r²SCAN predicts that K3OCl (Cmcm) has a volume of the conventional unit cell of 526.4 Å³ and a number of atoms in the cell of 20.
r2SCAN+rVV10 predicts that tetradymite (Bi2Te2S) has a unit cell volume (hexagonal axes, Z = 3) of 478.9 Å³ and a volume per atom of 31.93 Å³.
PET-OMAD-S (machine-learned potential) predicts that Ba2AgAs (R-3m) has a unit-cell volume (hexagonal axes, Z = 3) of 456.9 Å³.
r²SCAN predicts that Y3Sc3MoSb2 (P-62m) has a cell volume (Z = 1) of 228.1 Å³.
GGA-PBEsol gives Cs2FeF6 (P-3m1) a unit-cell volume of 161.4 Å³ and a number of atoms in the cell of 9.
r2SCAN+U gives La2NiMnO6 (lanthanum nickel manganite) (C2/m) a unit cell volume of 232.8 Å³, a number of formula units Z of 2 and a volume per atom of 11.64 Å³.
r2SCAN+rVV10 predicts that MgAs2O6 (P-31m) has a unit-cell volume of 88.74 Å³ and a number of formula units Z of 1.
HISS gives InGaSbAs (P4/nmm) a cell volume V of 188.5 Å³, a number of atoms in the cell of 8 and a volume per atom of 23.56 Å³.
PET-OMat-S (machine-learned potential) gives TiSn3O8 (Immm) a volume of the unit cell of 291.6 Å³ and a number of formula units Z of 2.
r2SCAN+U predicts that Cu2NiWO5 (P-1) has a conventional cell volume of 845.3 Å³, a number of atoms in the cell of 72 and a volume per atom of 11.74 Å³.
HSE gives Cs2MoOBr5 (I4mm) a unit cell volume of 651.4 Å³ and a number of atoms in the cell of 18.
PET-OMat-S (machine-learned potential) predicts that V2In2C (P63/mmc) has a cell volume (Z = 2) of 157.9 Å³.
r²SCAN predicts that Sr6AsP2At3 (C2/m) has a cell volume V of 1754 Å³ and a number of atoms in the cell of 48.
r²SCAN predicts that AgInSn2 (P4/mmm) has a unit cell volume (4 atoms) of 97.39 Å³.
r2SCAN+rVV10 predicts that CuSbTe2 (copper antimony ditelluride) (R-3m) has a volume of the unit cell (hexagonal axes, 12 atoms) of 302.0 Å³.
r²SCAN predicts that NaTaO3 (sodium tantalate) (R3c) has a unit cell volume (hexagonal axes, Z = 6) of 355.0 Å³.